Simulation summary

ordered Zn0.5Hg0.5Se0.5Te0.5 (space group Cm, No. 8)
functional: SevenNet-l3i5 (machine-learned potential)
formation energy: -0.3 eV per atom

AtLa3O4 (space group P4/mmm, No. 123)
functional: r2SCAN+D3(BJ)-ATM
formation energy: -3.5 eV per atom

CuGaSSe (space group I2_12_12_1, No. 24)
functional: r2SCANh
formation energy: -0.7 eV per atom

AsMnPd2 (space group Fm-3m, No. 225)
functional: DFT (r2SCAN)
formation energy: -0.4 eV per atom

Al4FeNi3 (space group P4/mmm, No. 123)
functional: SevenNet-0 (machine-learned potential)
formation energy: -0.6 eV per atom

InRu6Y12 (space group Im-3, No. 204)
functional: DFT (r2SCAN)
formation energy: -0.3 eV per atom

NbRh2Si (space group P4/mmm, No. 123)
functional: DFT (r2SCAN)
formation energy: -0.7 eV per atom

AlBr5Ge (space group Cc, No. 9)
functional: r2SCAN+rVV10
formation energy: -0.9 eV per atom

Ca3B2N4 (space group Cmce)
functional: DFT (r2SCAN)
formation energy: -1.4 eV per atom
lab value: Ca3B2N4 (phase not stated): formation enthalpy = -1062.1 kJ/mol (298 K, oxide melt solution calorimetry)

NiPrSn2 (space group Cmcm, No. 63)
functional: DFT (r2SCAN)
formation energy: -0.7 eV per atom

MoMnNi6 (space group P-6m2)
functional: r2SCAN+rVV10
remark: doubtful: it includes the strain energy of another functional's geometry
formation energy: -0.1 eV per atom

Cr7(PO4)6 (space group P-1)
functional: r2SCAN+U
formation energy: -2.4 eV per atom

CsAg5Te3 (space group P42/mnm)
functional: DFT (LDA)
formation energy: -0.3 eV per atom

EuInPd (space group Pnma, No. 62)
functional: DFT (r2SCAN)
formation energy: -0.8 eV per atom

Ca2MgNSb (space group P4/mmm, No. 123)
functional: DFT-PBEsol
formation energy: -1.0 eV per atom

Cr4GaGeN2 (space group P-6m2, No. 187)
functional: DFT (r2SCAN)
formation energy: -0.4 eV per atom

LaTa3O9 (space group Cmcm)
functional: r2SCAN+rVV10
formation energy: -3.3 eV per atom

copper aluminium ditelluride (space group I-42d, No. 122)
functional: HSE06+D3
formation energy: -0.4 eV per atom

CoIr2RuSi2 (space group P3m1, No. 156)
functional: DFT-PBEsol
formation energy: -0.4 eV per atom

H4PdSc5 (space group P4/mmm, No. 123)
functional: DFT (r2SCAN)
formation energy: -0.6 eV per atom

Bi2W2O9 (space group Pbcn)
functional: DFT (r2SCAN)
formation energy: -2.0 eV per atom

lithium hexafluorobismuthate (space group P312, No. 149)
functional: DFT (LDA)
formation energy: -2.4 eV per atom

ordered Hf0.5Ti0.5Ir3 (space group Fm-3m, No. 225)
functional: DFT-PBEsol
formation energy: -0.7 eV per atom

BaILuO6 (space group P312, No. 149)
functional: DFT (r2SCAN)
formation energy: -2.1 eV per atom